First-principles data

Compound  Space group  Case  Functional  Remark  Result  measured
K4U3S10  I4mm  -  r2SCAN+rVV10  -  free-carrier plasma frequency 0.36 eV; root-mean-square Fermi velocity 0.64 ×10⁵ m/s; ρλ 413 ×10⁻¹⁶ Ω m²; lowest Drude plasma frequency 0.00 eV; ħω_p (max) 0.45 eV; product of bulk resistivity and mean free path (ρ_0λ) along the optimal axis 275 ×10⁻¹⁶ Ω m²  -
Cs1 S3 Se3  P-1  -  HSE06 hybrid DFT  -  calculated E_g^dir 1.82 eV  -
C15H8OCl4  P1  -  r2SCAN+rVV10  -  Bader partial charge averaged over C sites 0.09 e; Bader partial charge averaged over H sites 0.08 e; Bader partial charge averaged over O sites -1.18 e; Bader partial charge averaged over Cl sites -0.21 e  -
Ti2N (dititanium nitride)  Pnnm  cell parameters taken from Hf2N  OFR2  -  average DOS within approximately ±0.2 eV of the Fermi level 0.603 states/eV per atom  -
Ir2 Ti1 Y1  Fm-3m  -  r2SCAN meta-GGA  -  unscreened intraband plasma energy 4.63 eV; energy of the lowest plasmon mode 13.22 eV; LSPR quality factor −ε′/ε″ (λ = 633 nm) 0.35; solar absorptance of an opaque sample 40 %; visible light transmission (VLT) through a 10 nm film 34 %; avg. Im ε_inter for λ from 800 to 2500 nm 44  -
Cl6 In1 Li1 V1  P-31c  -  HSE06 hybrid DFT  -  calculated band-gap energy 2.93 eV  -
Al3 La12 Sc1  P4/mmm  -  r2SCAN meta-GGA  -  Fermi-level DOS projected onto La 5d orbitals (per eV per La atom) 1.18; Fermi-level DOS projected onto La 4f orbitals (per eV per La atom) 0.13; Fermi-level DOS projected onto Sc 3d orbitals (per eV per Sc atom) 1.18; Fermi-level DOS projected onto Al 3p orbitals (per eV per Al atom) 0.66  -
Mn3 Nb1 V2  P4/mmm  -  r2SCAN meta-GGA  -  avg. Im ε_inter for λ from 800 to 2500 nm 44  -
orthorhombic antimony selenide  Pnma  -  an optimally tuned hybrid with spin-orbit coupling  -  calculated band-gap energy 1.26 eV  band gap 1.2 eV (300 K)
Mg6 S1 Se1 Te4  P3m1  -  MACE-MPA-0 (machine-learned potential)  without LO-TO splitting  maximum zone-center phonon frequency (no LO-TO splitting) 345 cm^-1  -
Ti4C  I41/amd  -  vdW-DF3-opt2  doubtful: it includes the strain energy of another functional's geometry  E_f -0.30 eV/atom  -
C3 Nb2 Ti1 (010) surface  C2/m  film thickness 9.3 Å  HSE06 hybrid DFT  -  calculated band-gap energy 0.00 eV  -
Ir17 Ru10  F-43m  -  DFT (PBEsol)  -  mass per unit volume 19.08 g/cm3; energy above the convex hull of competing phases 32 meV per atom; electronic density of states at the Fermi level N(E_F) 0.98 per eV per atom  -
Ag2 La1 Sc2  P4/mbm  -  r2SCAN meta-GGA  -  bulk resistivity times mean free path along the axis where the product is largest 27.2 ×10⁻¹⁶ Ω m²; charge-current spin polarization P_j 0.0 %  -
TaAs2 (tantalum diarsenide)  C2/m  uniaxial strain ε = +1.5% along [010]  r2SCAN meta-GGA  -  total energy per atom referenced to zero strain 2.501 meV per atom; stress along the uniaxial loading direction (positive for tension) 2.972 GPa  -
SrZr(PO4)2  P-1  Li on Sr's site, in the growth that favours it most  r2SCAN with HSE06 band edges  further charges may be stable  formation energy in the 0 charge state with the Fermi level at the valence band maximum 2.30 eV; formation energy in the -1 charge state with the Fermi level at the valence band maximum 3.96 eV  -
Ag1 Sn1 Te2  R-3m  -  r2SCAN+rVV10  -  Fermi-level DOS projected onto Ag 4d orbitals (per eV per Ag atom) 0.052; Fermi-level DOS projected onto Sn 5s orbitals (per eV per Sn atom) 0.17; Fermi-level DOS projected onto Sn 5p orbitals (per eV per Sn atom) 0.082; Fermi-level DOS projected onto Te 5s orbitals (per eV per Te atom) 0.011; Fermi-level DOS projected onto Te 5p orbitals (per eV per Te atom) 0.24  -
Ba1 Mg2 Si1  P4/nmm  -  r2SCAN meta-GGA  -  occupation n_5p per Ba atom 6.0; mean energy of the filled barium 5p states measured from the Fermi level -14.03 eV; occupation n_3p per Si atom 4.4; mean energy of the filled silicon 3p states measured from the Fermi level -2.04 eV  -
Ag1 Ga1 S1 Te1  Cc  p-type carriers  HSE06 + SOC  -  absolute Seebeck coefficient S(T = 300 K) at doping level N = 1e+18 cm⁻³ 392 μV/K; absolute Seebeck coefficient S(T = 300 K) at doping level N = 1e+19 cm⁻³ 208 μV/K; absolute Seebeck coefficient S(T = 300 K) at doping level N = 1e+20 cm⁻³ 91 μV/K; absolute Seebeck coefficient S(T = 300 K) at doping level N = 1e+21 cm⁻³ 73 μV/K  -
As1 Ca3 Sb1  Pmmn  -  r2SCAN+rVV10  -  ΔE_hull 6 meV per atom; cohesive energy of the solid 3.80 eV/atom; mass per unit volume 3.55 g/cm3; heat of formation with spin-orbit effects included -1.297 eV/atom  -
orthorhombic L-cysteine (C3H7NO2S)  -  -  r2SCAN + SOC  -  VB spin splitting 5 meV; spin splitting of the conduction band 0.00 meV  -
B2 Co5 Ga1 Zr2  P4/mbm  -  r2SCAN meta-GGA  -  occupation n_4p per Ga atom 2.6; mean energy of the filled gallium 4p states measured from the Fermi level -3.57 eV; occupation n_2p per B atom 2.7; mean energy of the filled boron 2p states measured from the Fermi level -4.22 eV  -
Hf1 Ir2  Cmmm  -  r2SCAN meta-GGA  -  mass per unit volume 19.52 g/cm3; energy above the convex hull of competing phases -6 meV per atom; cohesive energy of the solid 7.79 eV/atom; electronic density of states at the Fermi level N(E_F) 0.54 per eV per atom  -
Co3 Cs2 S4  Ibam  -  r2SCAN meta-GGA  -  Pugh's ductility index (B/G) 1.71; longitudinal elastic wave velocity (v_l) 3.75 km s⁻¹; speed of sound (transverse waves) 2.15 km s⁻¹; Debye sound velocity v_D 2.39 km s⁻¹; θ_D 244 K; minimum lattice thermal conductivity 0.53 W/(m K)  -
As2 Cu1 Hg2 O8  P-1  -  DFT (PBEsol)  -  K_0 37 GPa  -
Y2NiMnO6 (YNMO)  P2_1/c  -  r2SCAN+U  -  E_f -2.87 eV/atom  -
glassy SiC4 (2.629 g/cc)  -  -  r2SCAN+rVV10  a learned potential made the glass  pressure 2.0 GPa  -
SrAgCoF6  P42nm  -  HSE06 hybrid DFT  -  calculated band-gap energy 2.42 eV  -
YFeO3  P63cm  -  r2SCAN meta-GGA  -  shear modulus μ 74 GPa; Young's modulus 194 GPa  -
La4ON3  Pm-3m  -  r2SCAN meta-GGA  -  unscreened intraband plasma energy 3.75 eV; energy of the lowest plasmon mode 1.43 eV; energy width of the transparent range above the plasmon 0.28 eV; solar absorptance of an opaque sample 63 %; visible light transmission (VLT) through a 10 nm film 72 %; avg. Im ε_inter for λ from 800 to 2500 nm 0.82  -
L21 Pd2HfAl  -  -  MS2  -  E_f -0.83 eV/atom  -
La9Ru4In5  I4/mmm  dilute Si solute  r2SCAN meta-GGA  it replaces In  enthalpy of dissolution per solute atom at saturation 0.85 eV; volume change -8.4 Å³ per solute atom  -